κ-Zr9Mo4S
functional: r2SCAN
Zr-4d N(E_F) per eV per Zr atom: 0.88
Mo-4d N(E_F) per eV per Mo atom: 0.60
S-3p N(E_F) per eV per S atom: 0.043

Ca2NiZn7 [P-4m2, No. 115]
functional: r2SCAN
unscreened free-carrier plasma energy ħω_p: 5.90 eV
lowest bare plasma energy over all polarisations: 3.81 eV
lowest-energy plasmon: 11.77 eV
negative of the ratio of the real to the imaginary part of the permittivity at 633 nm: 1.2
percentage of solar radiation absorbed by an opaque slab: 22 %
light transmittance τ_v of a 10 nm layer: 31 %

Mg2InVO6 [R3, No. 146]
functional: r2SCAN
powder d_eff: 9.29 pm/V
largest nonlinear optical coefficient d with fundamental and second harmonic polarised in the same direction: 11.3 pm/V
Miller's ratio: 0.140 pm/V

K5RbBr6 [Cm, No. 8]
functional: r2SCAN+D4
ε(0): 4.8